{"formula": "YSc(BO3)2", "sg": "R-3, no. 148", "xc": "r2SCAN", "volume of the unit cell (hexagonal axes) [Å³]": 327.0, "number of atoms in the cell": 30}
{"formula": "InAl3As4", "sg": "I-42m, no. 121", "xc": "HSE06", "unit cell volume [Å³]": 386.1, "number of formula units Z": 2}
{"formula": "BeHgGe2P4", "sg": "I-4, no. 82", "xc": "MACE-MPA-0 (machine-learned potential)", "conventional cell volume [Å³]": 322.3, "number of atoms in the cell": 16, "volume per atom [Å³]": 20.14}
{"formula": "Ba2AuTe2F2", "sg": "P-4m2, no. 115", "xc": "r²SCAN+rVV10", "unit cell volume [Å³]": 182.8, "number of atoms in the cell": 7, "volume per atom [Å³]": 26.12}
{"formula": "CoNi4", "sg": "I4/m, no. 87", "xc": "r2SCAN", "cell volume V (Z = 2) [Å³]": 105.5, "volume per atom [Å³]": 10.55}
{"formula": "Cs2LiCoCl6", "sg": "Pnnm", "xc": "r²SCAN+rVV10", "volume of the unit cell (Z = 2) [Å³]": 509.2, "volume per atom [Å³]": 25.46}
{"formula": "Ba3ZnO4", "sg": "R-3c", "xc": "r2SCAN", "conventional cell volume (hexagonal axes) [Å³]": 895.2, "number of formula units Z": 6, "volume per atom [Å³]": 18.65}
{"formula": "yttrium oxide hydroxide (YO(OH))", "sg": "Pca21, no. 29", "xc": "PBE", "unit-cell volume [Å³]": 175.2, "number of atoms in the cell": 16}
{"formula": "Cu2VO3", "sg": "C2/m, no. 12", "xc": "r²SCAN+U", "unit cell volume [Å³]": 283.7, "number of atoms in the cell": 24}
{"formula": "Sc2Al2SiO8", "sg": "Cm, no. 8", "xc": "SevenNet-0 (machine-learned potential)", "cell volume [Å³]": 290.5, "number of formula units Z": 2, "volume per atom [Å³]": 11.17}
{"formula": "Mg3HfZr2Ir3Al3", "sg": "Imm2", "xc": "r²SCAN+D3(BJ)-ATM", "unit cell volume [Å³]": 391.7, "number of atoms in the cell": 24, "volume per atom [Å³]": 16.32}
{"formula": "GdPdAl", "sg": "Pnma", "xc": "PBEsol", "unit cell volume [Å³]": 235.5, "number of formula units Z": 4}